First-principles data

r2SCAN with the coupling to phonons gives DyS (Fm-3m) a Sommerfeld coefficient γ in r2SCAN of 3.40 mJ/(mol K²). r2SCAN with the coupling to phonons predicts that the calcium titanium nitride CaTi2N3 (Immm) has a Sommerfeld coefficient γ in r2SCAN of 7.67 mJ/(mol K²). r2SCAN with the coupling to phonons predicts that intermetallic HoPt3 (Pm-3m) has a Sommerfeld coefficient γ in r2SCAN of 9.03 mJ/(mol K²). r2SCAN with the coupling to phonons gives the strontium copper germanide Sr3Cu4Ge4 (Immm) a Sommerfeld coefficient γ in r2SCAN of 14.53 mJ/(mol K²). r2SCAN with the coupling to phonons gives YPt8P2 (C2/m) a Sommerfeld coefficient γ in r2SCAN of 16.21 mJ/(mol K²). r2SCAN with the coupling to phonons predicts that the sodium magnesium nitride Na2Mg2N (R-3m) has a Sommerfeld coefficient γ in r2SCAN of 4.14 mJ/(mol K²).